r2SCAN run on Cu1 La1 Si3 Sr1 in No. 69 finished: magnetic moment = 0.00 μB per formula unit
LDA run on S5 Se1 V3 in No. 156 (remark: another spin order may be lower) finished: total spin moment = 1.55 μB per formula unit
r2SCAN+rVV10 run on Br1 Ge1 La1 in No. 164 finished: total spin moment = 0.00 μB per formula unit
r2SCAN+rVV10 run on TlTcHBr6 in P1 finished: magnetic moment = 0.00 μB per formula unit
r2SCAN+U run on AgMn(PO4)2 in P21/c finished: total spin moment per formula unit = 0.00 μB
PBE+U run on Ba2 Cr3 La1 O9 in No. 5 (remark: another spin order may be lower) finished: total spin moment = 7.01 μB per formula unit
r2SCAN run on Cu3GaO3 in P-1 finished: net magnetisation per formula unit = 0.00 μB
HSE06 run on Li2MnSiO4 in Pmn21 finished: net magnetic moment = 0.00 μB per formula unit
r2SCAN run on C2 Mo1 U1 in No. 62 (remark: the magnetic order is undecided) finished: total spin moment = 0.00 μB/formula unit
r2SCAN run on Fe3IrCd in P4/mmm finished: total magnetic moment per formula unit = 9.13 μB
r2SCAN run on Na2 Nb1 O6 Ru1 in No. 14 finished: magnetic moment = 0.00 μB/formula unit
PBE+U run on Eu1 Ga2 Ni3 in No. 191 (remark: another spin order may be lower) finished: magnetic moment = 6.98 μB/formula unit